First-principles data

Within optB88-vdW, orthorhombic zinc monoantimonide is found to have a volume of the unit cell (Z = 8) of 402.4 Å³.